{"formula": "K3H2F", "sg": "I4/mmm", "xc": "r2SCAN+D4", "static dielectric constant": 6.5}
{"formula": "Zn(N3)2", "sg": "P21/c", "case": "N vacancy, site 4e at 0.41 0.57 0.82", "xc": "HSE", "transition level above valence band (+1/0) [eV]": 3.51, "transition level below conduction band (+1/0) [eV]": 1.39, "transition level above valence band (0/-1) [eV]": 4.18, "transition level below conduction band (0/-1) [eV]": 0.73}